r²SCANh gives Y3AcBi8Ta4O28 (P2/m) a unit cell volume (44 atoms) of 646.8 Å³. LDA gives orthorhombic AlGa3As2Sb2 (#25) a unit cell volume of 200.1 Å³ and a number of formula units Z of 1. PBE predicts that D03-ordered AlFe3 has a unit cell volume (Z = 4) of 188.9 Å³ and a volume per atom of 11.81 Å³. rev-vdW-DF2 predicts that sudovikovite (PtSe2) has a unit cell volume of 61.73 Å³, a number of formula units Z of 1 and a volume per atom of 20.58 Å³. r2SCAN predicts that rhombohedral SnTi2BaO6 (#160) has a unit cell volume (hexagonal axes, Z = 3) of 386.1 Å³. Stillinger-Weber (force field) predicts that ZnCd3SSeTe2 (Pm) has a unit cell volume of 228.1 Å³ and a number of atoms in the cell of 8. r2SCAN predicts that Zr2TiC2 (C2/m) has a unit cell volume (20 atoms) of 291.4 Å³. r²SCAN+rVV10 predicts that triclinic Bi4O6S4 (#2) has a unit cell volume (Z = 4) of 995.7 Å³. r²SCAN+rVV10 predicts that tetragonal GaPt5CsTe2 (#123) has a unit cell volume of 197.3 Å³ and a number of formula units Z of 1. HSE06 gives SrCd2PbTeSe3 (Pm) a unit cell volume of 256.5 Å³ and a number of atoms in the cell of 8. PBE gives trigonal AlGa4YN6 (#156) a unit cell volume (Z = 1) of 150.9 Å³ and a volume per atom of 12.57 Å³. HSE06 predicts that orthorhombic BiNa2Cs (#59) has a unit cell volume of 330.9 Å³ and a number of formula units Z of 2. HSE06 predicts that tetragonal TaCuK2Se4 (#111) has a unit cell volume (8 atoms) of 375.8 Å³. r²SCAN+D3(BJ) predicts that Ga4TeS3 (Cm) has a unit cell volume of 385.0 Å³ and a number of formula units Z of 2. PBEsol predicts that hexagonal HfMg3B4 (#187) has a unit cell volume of 101.8 Å³, a number of atoms in the cell of 8 and a volume per atom of 12.73 Å³. PET-MAD-S 1.6 (machine-learned potential) predicts that trigonal In2NP (#156) has a unit cell volume of 81.13 Å³ and a number of formula units Z of 1. revPBE predicts that full-Heusler MnFe2Si has a unit cell volume (Z = 4) of 177.6 Å³ and a volume per atom of 11.10 Å³. r2SCAN predicts that tetragonal Ba2O (#129) has a unit cell volume (Z = 2) of 250.4 Å³. r²SCAN+rVV10 gives tetragonal Ti4Sr3RaO12 (#107) a unit cell volume of 489.2 Å³ and a number of atoms in the cell of 40. r²SCAN+rVV10 predicts that CsFeSe2 (I-42d) has a unit cell volume of 504.6 Å³ and a number of formula units Z of 4. PBE predicts that geversite (PtSb2) has a unit cell volume of 287.1 Å³ and a number of atoms in the cell of 12. r2SCAN gives Rh2ZrGa (I4/mmm) a unit cell volume (Z = 2) of 124.1 Å³. r2SCAN predicts that rhombohedral Ta7Hf3C6 (#166) has a unit cell volume (hexagonal axes) of 1313 Å³ and a number of atoms in the cell of 96. r2SCAN gives CaGaGe (P63/mmc) a unit cell volume of 265.8 Å³ and a number of atoms in the cell of 12.